Computed values

Task: estimate the GGA-PBEsol result for copper zinc gallium telluride (CuZn2GaTe4) (I-42m, #121).
Answer: conventional cell volume 437.1 Å³ and number of formula units Z 2

Task: estimate the r²SCAN result for LiGa2O3(OH) (Pm, #6).
Answer: unit cell volume (8 atoms) 72.08 Å³

Task: estimate the r²SCAN result for palladium silver selenide (PdAg2Se) (Cmcm, #63).
Answer: cell volume V 296.8 Å³ and number of atoms in the cell 16

Q: What does rVV10 give for hexagonal YAlO3?
A: The unit cell volume is 121.3 Å³, the number of formula units Z is 2 and the volume per atom is 12.13 Å³.

Q: What does r²SCAN give for strontium palladium arsenide (Sr3Pd2As2) (Immm, #71)?
A: The unit-cell volume (14 atoms) is 367.2 Å³.

Task: estimate the LDA result for Sb2Cl3I3 (P31m, #157).
Answer: cell volume (8 atoms) 262.1 Å³

Q: What does MACE-MPA-0 (machine-learned potential) give for alpha-Ga2O3 (R-3c, #167)?
A: The unit cell volume (hexagonal axes) is 298.8 Å³ and the number of formula units Z is 6.

Q: What does r²SCAN give for the Hf-Pd compound Hf3Pd (Pm-3n, #223)?
A: The cell volume is 157.2 Å³, the number of formula units Z is 2 and the volume per atom is 19.65 Å³.

Q: What does r²SCAN+rVV10 give for samarium nickel antimonide (SmNi2Sb2) (P4/nmm, #129)?
A: The unit cell volume is 192.2 Å³, the number of atoms in the cell is 10 and the volume per atom is 19.22 Å³.

Task: estimate the GGA-PBE result for chromium manganese boride (Cr5MnB4) (P4/m, #83).
Answer: unit-cell volume (10 atoms) 89.10 Å³

Task: estimate the r²SCAN result for potassium copper sulfide (K3Cu8S6) (C2/m, #12).
Answer: conventional cell volume (34 atoms) 622.5 Å³ and volume per atom 18.31 Å³

Task: estimate the r²SCAN+rVV10 result for strontium vanadium iodide (SrVI6) (R3, #146).
Answer: unit cell volume (hexagonal axes) 949.4 Å³, number of atoms in the cell 24 and volume per atom 39.56 Å³

Q: What does HSE give for the Zr-Ru compound Zr4Ru (P-1, #2)?
A: The cell volume (Z = 1) is 103.3 Å³.

Task: estimate the rev-vdW-DF2 result for r-BN (R3m, #160).
Answer: cell volume (hexagonal axes) 53.28 Å³, number of formula units Z 3 and volume per atom 8.880 Å³

Task: estimate the GGA-PBE result for mercury lithium telluride (HgLiTe) (Pnma, #62).
Answer: cell volume 290.6 Å³, number of formula units Z 4 and volume per atom 24.22 Å³

Task: estimate the r²SCAN+U result for CaMn2O2(PO4)2 (Fddd).
Answer: unit cell volume (120 atoms) 1264 Å³

Q: What does r²SCAN+U give for sodium iron oxide (Na3Fe4O8) (R-3m, #166)?
A: The volume of the conventional unit cell (hexagonal axes) is 504.5 Å³ and the number of atoms in the cell is 45.

Q: What does GGA-PBEsol give for the Zr-Ir-Cu-Al compound ZrIrCuAl (F-43m, #216)?
A: The unit cell volume is 245.0 Å³, the number of atoms in the cell is 16 and the volume per atom is 15.31 Å³.

Task: estimate the PET-OMAD-S (machine-learned potential) result for tantalum niobium oxide (Ta3NbO10) (Pmm2, #25).
Answer: unit-cell volume 173.3 Å³ and number of atoms in the cell 14

Q: What does r²SCAN+D4 give for SBr2 (R-3)?
A: The unit cell volume (hexagonal axes, 54 atoms) is 1666 Å³.

Task: estimate the r²SCAN+rVV10 result for TlIn4Cl5 (I4/m).
Answer: unit cell volume 633.4 Å³ and number of atoms in the cell 20

Q: What does GGA-PBE give for hafnium zirconium vanadium nitride (HfZrVN3) (P3m1, #156) (remark: doubtful)?
A: The volume of the unit cell (Z = 1) is 65.46 Å³.

Q: What does r²SCAN give for the Np-Rh-In compound Np2Rh2In (P4/mbm, #127)?
A: The unit cell volume is 211.2 Å³ and the number of atoms in the cell is 10.

Q: What does GGA-PBE give for K2TeBr6 (P21/c, #14)?
A: The unit cell volume (Z = 2) is 675.9 Å³ and the volume per atom is 37.55 Å³.